We ran DFT (r2SCAN) on N on O's site in amorphous TiO2 (mean over sites, Fermi level at the valence band's top, against N2 molecules and O2 molecules) (remark: the same calculation in HSE06 failed its lab check; a learned potential made the glass) and found that its formation energy (charge +1) is 3.11 eV, its formation energy (charge 0) is 5.06 eV and its formation energy (charge -1) is 6.26 eV.

When Al at the Nb position in amorphous niobium-oxygen (28.6 at.% Nb and 71.4 at.% O) (site-averaged, EF at VBM, μ from fcc Al and bcc Nb) is calculated with DFT (r2SCAN) (remark: the same calculation in HSE06 failed its lab check; a learned potential made the glass), the formation energy (charge 0) is 3.13 eV, the formation energy (charge -1) is 4.52 eV and the formation energy (charge -2) is 4.98 eV.

We ran DFT (r2SCAN) on an O monovacancy in amorphous aluminum-oxygen (40 at.% Al and 60 at.% O) (site-averaged, EF − E_VBM = 0, O2 molecules as the reservoir) (remark: the same calculation in HSE06 failed its lab check; a learned potential made the glass) and found that its formation energy (charge +2) is 0.11 eV, its formation energy (charge +1) is 3.62 eV, its formation energy (charge 0) is 6.22 eV, its formation energy (charge -1) is 11.00 eV and its formation energy (charge -2) is 15.27 eV.

We ran DFT (r2SCAN) on Ti in an interstitial position in amorphous tantalum-oxygen (28.6 at.% Ta and 71.4 at.% O) (average over sites, Fermi level at the valence band maximum, chemical potential of Ti set to ω-phase titanium) (remark: the same calculation in HSE06 failed its lab check; a learned potential made the glass) and found that its formation energy (charge +4) is -12.34 eV, its formation energy (charge +3) is -9.87 eV, its formation energy (charge +2) is -6.88 eV, its formation energy (charge +1) is -3.62 eV and its formation energy (charge 0) is 0.04 eV.

We ran DFT (r2SCAN) on O on N's site in amorphous Si4O5N2 (mean over sites, Fermi level at the valence band's top, against O2 molecules and N2 molecules) (remark: the same calculation in HSE06 failed its lab check in oxides; a learned potential made the glass; a lower structure may be missing) and found that its formation energy (charge +1) is -3.56 eV, its formation energy (charge 0) is -1.27 eV and its formation energy (charge -1) is 1.83 eV.

When Au at the Si position in amorphous silicon-nitrogen-oxygen (40 at.% Si, 40 at.% N and 20 at.% O) (EF = E_VBM, μ_Au = E(fcc Au), μ_Si = E(elemental Si), energies per atom, average over sites) is calculated with DFT (r2SCAN) (remark: the same calculation in HSE06 failed its lab check in oxides; a learned potential made the glass), the formation energy (charge 0) is 7.97 eV, the formation energy (charge -1) is 8.72 eV and the formation energy (charge -2) is 10.55 eV.

When Zr at the Y position in amorphous yttrium-oxygen (40 at.% Y and 60 at.% O) (average over sites, Fermi level at the VBM, μ_Zr from ω-Zr and μ_Y from hcp Y) is calculated with DFT (r2SCAN) (remark: the same calculation in HSE06 failed its lab check; a learned potential made the glass), the formation energy (charge +1) is -2.21 eV, the formation energy (charge 0) is 1.69 eV and the formation energy (charge -1) is 5.65 eV.

When Mg in an interstitial position in amorphous indium-gallium-zinc-oxygen (14.3 at.% In, 14.3 at.% Ga, 14.3 at.% Zn and 57.1 at.% O) (averaged over sites, EF = E_VBM, μ_Mg from hcp Mg) is calculated with DFT (r2SCAN) (remark: the same calculation in HSE06 failed its lab check; a learned potential made the glass), the formation energy (charge +2) is -5.54 eV.